PBEsol predicts that CaMn2P2 (space group #164) has a unit cell volume (Z = 1) of 80.65 Å³ and a volume per atom of 16.13 Å³.

GFN1-xTB (tight binding) predicts that Ga4P3As (space group #38) has a unit cell volume of 365.2 Å³ and a number of formula units Z of 2.

r²SCAN gives Nb2Mn3Rh (space group #194) a unit cell volume of 178.7 Å³ and a number of atoms in the cell of 12.

PET-OMAD-S (machine-learned potential) predicts that Ca4Zn (space group #87) has a unit cell volume of 336.1 Å³ and a number of formula units Z of 2.

PBEsol predicts that ordered Sn0.5Ge2.5N4 (space group #6) has a unit cell volume of 181.9 Å³, a number of atoms in the cell of 14 and a volume per atom of 12.99 Å³.

r²SCAN gives InOsO4 (space group #14) a unit cell volume (Z = 4) of 279.6 Å³ and a volume per atom of 11.65 Å³.

PBEsol gives GdCo2Ge2 (space group #139) (remark: not the ground state) a unit cell volume (10 atoms) of 154.2 Å³.

PET-OMat-S (machine-learned potential) gives W3Mo5N8 (space group #156) a unit cell volume of 162.7 Å³ and a number of formula units Z of 1.

rev-vdW-DF2 gives BN (space group #187) a unit cell volume (4 atoms) of 35.36 Å³ and a volume per atom of 8.839 Å³.

PBEsol predicts that cubic CdF2 has a unit cell volume of 157.1 Å³, a number of formula units Z of 4 and a volume per atom of 13.09 Å³.

r²SCAN predicts that Mn2FeIr (space group #225) has a unit cell volume (16 atoms) of 209.1 Å³ and a volume per atom of 13.07 Å³.

PBEsol predicts that LaScO4 (space group Cm) has a unit cell volume of 152.7 Å³ and a number of formula units Z of 2.

HISS gives BaAuZn2Sn (space group #107) a unit cell volume of 243.3 Å³ and a number of atoms in the cell of 10.

HSEsol predicts that V4WC4O (space group #166) has a unit cell volume (hexagonal axes, 30 atoms) of 269.0 Å³.

PBEsol gives Cs4TlI3Cl2 (space group #1) a unit cell volume (Z = 1) of 477.8 Å³.

PET-OMat-S+D3(BJ) (machine-learned potential) predicts that ThP2S6 (space group #84) has a unit cell volume (18 atoms) of 454.5 Å³.